DFT results

According to r2SCAN with spin–orbit coupling, PtK2C2 [P-3m1] (remark: The undoped crystal's own electrons and holes change the coefficient by 10 μV/K or more up to 10¹⁸ per cm³ at 600 K and up to 10¹⁹ at 900 K, and the second set's often at heavier doping and lower temperature too. Those values hang on the gap, and on giving electrons and holes the same relaxation time. r2SCAN usually makes a gap too narrow. HSE06 gives these bands a gap of 1.32 eV) has an intrinsic electron or hole concentration at 600 K of 9.8e+16 cm^-3 and an intrinsic electron or hole concentration at 900 K of 2.1e+18 cm^-3.